{"formula": "α-NaSbS₂", "xc": "r2SCAN", "remark": "without LO-TO splitting", "top zone-centre optical mode [cm-1]": 317}
{"formula": "B2 NiMn", "sg": "Pm-3m", "case": "+4.5% uniaxial strain along [111], other dimensions held", "xc": "MEAM (force field)", "remark": "without LO-TO splitting", "top zone-centre optical mode [cm-1]": 303}
{"formula": "D019 MoCo₃", "xc": "PET-OMat-S (machine-learned potential)", "remark": "without LO-TO splitting", "top zone-centre optical mode [cm-1]": 285}
{"formula": "In₇N₃Sb₄", "sg": "R3", "xc": "PET-OMAD-S (machine-learned potential)", "remark": "without LO-TO splitting", "top zone-centre optical mode [cm-1]": 477}
{"formula": "Li2CdGeSe2Te2", "sg": "Fmm2", "case": "-1% biaxial strain in the (010) plane", "xc": "r2SCAN", "remark": "without LO-TO splitting", "top zone-centre optical mode [cm-1]": 374}
{"formula": "AsGa3N4", "sg": "R3m", "case": "on the lattice of InGa3N4", "xc": "PET-OMat-S (machine-learned potential)", "remark": "without LO-TO splitting", "top zone-centre optical mode [cm-1]": 626}
{"formula": "PdAg₃Zn₄", "sg": "P4/mmm", "xc": "PBEsol", "remark": "without LO-TO splitting", "top zone-centre optical mode [cm-1]": 182}
{"formula": "SrAg2GeS4", "sg": "I222", "xc": "r2SCAN", "remark": "without LO-TO splitting", "top zone-centre optical mode [cm-1]": 389}
{"formula": "SrHgIn2Ge", "sg": "I4mm", "case": "-2.4% biaxial strain in the (110) plane", "xc": "HSE06", "remark": "without LO-TO splitting", "top zone-centre optical mode [cm-1]": 196}
{"formula": "Ca₂Fe₂OS₂F₂", "sg": "I4/mmm", "xc": "HSE06", "remark": "without LO-TO splitting", "top zone-centre optical mode [cm-1]": 549}
{"formula": "YNiSn", "sg": "Pnma", "xc": "r2SCAN", "remark": "without LO-TO splitting", "top zone-centre optical mode [cm-1]": 214}
{"formula": "K₃BSb₂", "sg": "C2/c", "xc": "PET-MAD-S 1.6 (machine-learned potential)", "remark": "without LO-TO splitting", "top zone-centre optical mode [cm-1]": 902}
{"formula": "Cs₂PbCl₂At₂", "sg": "I4/mmm", "case": "+1% [110] uniaxial strain", "xc": "PBEsol", "remark": "without LO-TO splitting", "top zone-centre optical mode [cm-1]": 129}
{"formula": "Sc6Co16Si7", "sg": "Fm-3m", "xc": "r2SCAN", "remark": "without LO-TO splitting", "top zone-centre optical mode [cm-1]": 442}
{"formula": "AuCuIn₂Sn₄", "sg": "P3m1", "xc": "PET-MAD-S 1.6 (machine-learned potential)", "remark": "without LO-TO splitting", "top zone-centre optical mode [cm-1]": 163}
{"formula": "C₁₆H₈N₂", "sg": "P1̄", "case": "at 1 gigapascals", "xc": "r²SCAN+D3(BJ)", "remark": "without LO-TO splitting", "top zone-centre optical mode [cm-1]": 3219}
{"formula": "Mg7NiO8", "sg": "P4/mmm", "xc": "r²SCAN+U", "remark": "without LO-TO splitting", "top zone-centre optical mode [cm-1]": 629}
{"formula": "ordered Cd₀.₇₅Hg₀.₂₅S", "sg": "R3m", "xc": "AM05", "remark": "without LO-TO splitting", "top zone-centre optical mode [cm-1]": 308}
{"formula": "Ta₂NbSi₆", "sg": "C222", "xc": "PBEsol", "remark": "without LO-TO splitting", "top zone-centre optical mode [cm-1]": 407}
{"formula": "Pt₂NiCuAl₂", "sg": "R3m", "case": "applied [11̄00]–[112̄0] shear of +6.75%", "xc": "PBEsol", "remark": "without LO-TO splitting", "top zone-centre optical mode [cm-1]": 331}
{"formula": "TaCuGe", "sg": "P6₃/mmc", "case": "fixed ZrCuGe cell", "xc": "PET-OMat-S (machine-learned potential)", "remark": "without LO-TO splitting", "top zone-centre optical mode [cm-1]": 269}
{"formula": "Rb2GeF2Cl4", "sg": "I4/mmm", "xc": "r2SCAN", "remark": "without LO-TO splitting", "top zone-centre optical mode [cm-1]": 608}
{"formula": "ordered In₁.₅Ga₀.₅F₃", "sg": "Fmmm", "xc": "r2SCAN", "remark": "has imaginary modes; without LO-TO splitting", "top zone-centre optical mode [cm-1]": 517}
{"formula": "FePt₂Cu", "sg": "P4/mmm", "xc": "r2SCAN", "remark": "without LO-TO splitting", "top zone-centre optical mode [cm-1]": 259}